Calculated properties

PBE0 run on monoclinic ZrO2, complex formed by the F interstitial and a substitutional Hf impurity at the Zr site (remark: Hf_Zr–F_i can rearrange into a lower defect; the host may rearrange around F_i(0); F_i can rearrange into a lower defect) finished: pairing energy for Hf(Zr)^0 + F(i)^0 → (Hf(Zr)–F(i))^0 (energy released on pairing) = -0.12 eV
HSE06 run on HfO2 [Pca21], Sc on Hf's site next to a vacancy of O finished: pairing energy for Fermi level in the middle of the gap (energy released on pairing) = 0.82 eV, pairing energy for neutral defects (energy released on pairing) = 3.63 eV
r2SCAN run on c-In2O3, complex formed by a substitutional Zr impurity at the In site and a substitutional F impurity at the O site finished: pairing energy for F(O)^+ + Zr(In)^+ → (F(O)–Zr(In))^2+ (energy released on pairing) = -0.47 eV
HSE06 run on h-BN [P63/mmc], Mg on B's site next to a vacancy of N finished: pairing energy for Mg(B)^0 + V(N)^+ → (Mg(B)–V(N))^+ (energy released on pairing) = 3.71 eV, pairing energy for Mg(B)^- + V(N)^+ → (Mg(B)–V(N))^0 (energy released on pairing) = 4.75 eV, pairing energy for Mg(B)^- + V(N)^0 → (Mg(B)–V(N))^- (energy released on pairing) = 3.77 eV, pairing energy for Mg(B)^- + V(N)^- → (Mg(B)–V(N))^2- (energy released on pairing) = 2.64 eV
r2SCAN run on ZrHfO4 [Pc], complex formed by a substitutional Ga impurity at the Hf site and a substitutional F impurity at the O site, modeled as an ordered alloy (remark: the host may rearrange around F_O–Ga_Hf(-2)) finished: pairing energy for F(O)^- + Ga(Hf)^- → (F(O)–Ga(Hf))^2- (energy released on pairing) = 1.02 eV
HSE06 run on wurtzite AlN [P63mc], Hf on Al's site next to interstitial H finished: pairing energy for Hf(Al)^+ + H(i)^+ → (Hf(Al)–H(i))^2+ (energy released on pairing) = -0.39 eV, pairing energy for Hf(Al)^+ + H(i)^- → (Hf(Al)–H(i))^0 (energy released on pairing) = 1.31 eV, pairing energy for Hf(Al)^0 + H(i)^- → (Hf(Al)–H(i))^- (energy released on pairing) = 0.80 eV
r2SCAN run on wurtzite GaN, complex formed by a substitutional P impurity at the N site and a substitutional Li impurity at the Ga site (remark: Li_Ga–P_N(+2) can rearrange into a lower defect; Li_Ga–P_N can rearrange into a lower defect) finished: pairing energy for Li(Ga)^+ + P(N)^+ → (Li(Ga)–P(N))^2+ (energy released on pairing) = 3.00 eV
r2SCAN run on α-quartz SiO2 [P3_221], complex formed by a Si vacancy and a substitutional S impurity at the O site (remark: S_O–v_Si(-4) may not be converged; v_Si(-4) may not be converged) finished: pairing energy for S(O)^0 + V(Si)^4- → (S(O)–V(Si))^4- (energy released on pairing) = 1.48 eV